| crystal | symmetry | method | result |
|---|---|---|---|
| LaCeTiO5 | P2_1/m | DFT (r2SCAN) | unit cell volume (Z = 2) 243.0 Å³ |
| MgTaCo4Ga2 | P4/mmm | DFT (PBEsol) | cell volume 99.57 Å³; number of formula units Z 1 |
| Pb2CdSn2S5 | R-3m | DFT (PBEsol) | cell volume V (hexagonal axes) 710.0 Å³; number of formula units Z 3; volume per atom 23.67 Å³ |
| GeSi6C7 | R3m | DFT (PBE) | cell volume V (hexagonal axes, 42 atoms) 450.8 Å³; volume per atom 10.73 Å³ |